{"compound": "PtPd2W", "space_group": "Fmmm, No. 69", "method": "DFT-PBEsol", "unit cell volume [Å³]": 235.2, "number of atoms in the cell": 16, "volume per atom [Å³]": 14.70}
{"compound": "SnTi2ZrO8", "space_group": "Imm2, No. 44", "method": "DFT-PBE", "unit cell volume [Å³]": 283.0, "number of formula units Z": 2}
{"compound": "ordered GaSb0.5P0.5", "space_group": "I-42d, No. 122", "method": "DFT-PBEsol", "cell volume V [Å³]": 382.3, "number of atoms in the cell": 16, "volume per atom [Å³]": 23.89}
{"compound": "Sr3RbAsSe2", "space_group": "P4/mmm, No. 123", "method": "PET-OMat-S (machine-learned potential)", "unit cell volume [Å³]": 263.7, "number of atoms in the cell": 7}
{"compound": "Au", "space_group": "R-3m, No. 166", "method": "MACE-MPA-0 (machine-learned potential)", "unit cell volume (hexagonal axes) [Å³]": 54.63, "number of atoms in the cell": 3}
{"compound": "NaAgZn2Cl6", "space_group": "C2/c", "method": "r2SCAN+rVV10", "conventional cell volume (40 atoms) [Å³]": 945.6}
{"compound": "In2HgSeTe3", "space_group": "P1, No. 1", "method": "hybrid DFT (HSE06)", "conventional cell volume [Å³]": 242.5, "number of atoms in the cell": 7}
{"compound": "ordered Zn0.5Cd0.5SnPAs", "space_group": "C2, No. 5", "method": "hybrid DFT (HSE06)", "unit cell volume (16 atoms) [Å³]": 407.5}
{"compound": "NaRbPo", "space_group": "P4/nmm, No. 129", "method": "DFT-PBEsol", "volume of the unit cell (Z = 2) [Å³]": 233.0}
{"compound": "SrCuO6I", "space_group": "P312", "method": "AM05", "remark": "doubtful", "cell volume [Å³]": 126.0, "number of formula units Z": 1}
{"compound": "Ga3In2AlP6", "space_group": "Cm, No. 8", "method": "PET-MAD-S 1.6 (machine-learned potential)", "cell volume [Å³]": 528.9, "number of formula units Z": 2}
{"compound": "CoCuAl4", "space_group": "C2/m", "method": "DFT (r2SCAN)", "unit cell volume [Å³]": 159.6, "number of atoms in the cell": 12, "volume per atom [Å³]": 13.30}
{"compound": "ZnPb3S4", "space_group": "P4/mmm, No. 123", "method": "DFT-PBEsol", "conventional cell volume (8 atoms) [Å³]": 190.2}
{"compound": "GeSi3C3Sn", "space_group": "P3m1, No. 156", "method": "GFN1-xTB (tight binding)", "volume of the conventional unit cell [Å³]": 114.6, "number of atoms in the cell": 8}
{"compound": "As2SeTe2", "space_group": "R-3m, No. 166", "method": "r2SCAN+rVV10", "unit-cell volume (hexagonal axes) [Å³]": 399.5, "number of formula units Z": 3, "volume per atom [Å³]": 26.63}
{"compound": "Al3Ga2ZnTa2", "space_group": "P-4m2, No. 115", "method": "DFT (r2SCAN)", "conventional cell volume [Å³]": 123.4, "number of formula units Z": 1, "volume per atom [Å³]": 15.43}